DFT results

[HSE] Pb₃GeSSe₃ (space group Cm): cell volume V (16 atoms) = 440.0 Å³, volume per atom = 27.50 Å³
[MS-PBEl] wolframite-type TaScO₄: cell volume V (Z = 2) = 143.4 Å³
[r²SCAN] La2NiRhGe4 (space group Amm2): cell volume V = 320.0 Å³, number of formula units Z = 2, volume per atom = 20.00 Å³
[RPBE] chalcopyrite GaCuSe₂ (space group I-42d): cell volume V = 393.2 Å³, number of formula units Z = 4, volume per atom = 24.57 Å³
[GGA-PBEsol] HgPdYGe₂ (space group I-4m2): cell volume V (10 atoms) = 192.6 Å³
[r²SCAN] ZnCdMgBi₂I₁₂ (space group P312): cell volume V = 688.2 Å³, number of formula units Z = 1
[MS0] WMoO₆ (space group P4/n): cell volume V = 219.1 Å³, number of atoms in the cell = 16
[EAM (force field)] Mo₂W₃ (space group Fmmm): cell volume V = 316.9 Å³, number of atoms in the cell = 20, volume per atom = 15.84 Å³
[optB88-vdW] monoclinic HfO₂ (space group P2₁/c): cell volume V (12 atoms) = 140.5 Å³
[r²SCAN+rVV10] AuKF₄ (space group I4/mcm): cell volume V (24 atoms) = 395.0 Å³
[r²SCAN+rVV10] MnPSe4 (space group C2/m): cell volume V (Z = 2) = 255.4 Å³, volume per atom = 21.28 Å³
[BLYP] Sn₂CaBaO₆ (space group P4/mmm): cell volume V = 148.5 Å³, number of formula units Z = 1
[r²SCAN] Ba₄KB₃P₆ (space group Im-3m): cell volume V = 856.5 Å³, number of atoms in the cell = 28, volume per atom = 30.59 Å³
[r²SCAN] Al₄AuIrSr₂ (space group Amm2): cell volume V = 362.6 Å³, number of formula units Z = 2
[GGA-PBEsol] Al₆Cu₂CoRu (space group P3m1): cell volume V = 144.6 Å³, number of formula units Z = 1, volume per atom = 14.46 Å³
[MACE-MPA-0 (machine-learned potential)] Zn₄YMg (space group P6/mmm): cell volume V = 112.5 Å³, number of atoms in the cell = 6
[r²SCAN] Ir₂Rh₄La₉ (space group P-3c1): cell volume V = 889.8 Å³, number of formula units Z = 2, volume per atom = 29.66 Å³
[r²SCAN] TaBaO₃ (space group Pm-3m): cell volume V = 68.50 Å³, number of atoms in the cell = 5, volume per atom = 13.70 Å³
[r²SCAN] TaHf₂O₄H₄ (space group P2₁/m): cell volume V = 190.7 Å³, number of atoms in the cell = 22, volume per atom = 8.670 Å³
[r²SCAN] HfVAs (space group Pnma): cell volume V = 193.1 Å³, number of formula units Z = 4, volume per atom = 16.09 Å³
[HSE] Co₃ScB₂ (space group P6/mmm): cell volume V = 59.50 Å³, number of atoms in the cell = 6
[PET-OMAD-S+D3(BJ) (machine-learned potential)] Ga₂Te₂S₃ (space group C2/m): cell volume V (14 atoms) = 325.8 Å³
[r²SCAN+U] FeVB₂O₆ (space group P2₁/c): cell volume V (Z = 2) = 180.0 Å³, volume per atom = 9.000 Å³
[WC] YHfB₄ (space group Pmmm): cell volume V = 64.50 Å³, number of formula units Z = 1
[r²SCAN] NiAs-type BaO: cell volume V = 82.09 Å³, number of atoms in the cell = 4, volume per atom = 20.52 Å³
[r²SCAN] AgRbCl₂ (space group P4/nmm): cell volume V (Z = 2) = 239.0 Å³, volume per atom = 29.88 Å³
[PET-OMat-S (machine-learned potential)] ZnLiSBr (space group P3m1): cell volume V (4 atoms) = 89.56 Å³
[GGA-PBEsol] Al₈P₃As₅ (space group Pm): cell volume V = 351.4 Å³, number of formula units Z = 1
[PET-OMAD-S (machine-learned potential)] Ga₆AuRu₅ (space group Immm): cell volume V = 328.0 Å³, number of atoms in the cell = 24, volume per atom = 13.67 Å³
[r²SCAN] B1 AlN: cell volume V = 65.63 Å³, number of atoms in the cell = 8, volume per atom = 8.203 Å³
[GGA-PBEsol] Ga₂Si₂O₇ (space group C2/m): cell volume V (Z = 2) = 228.6 Å³
[GGA-PBEsol] InHg₂Se (space group C2/m): cell volume V (16 atoms) = 437.6 Å³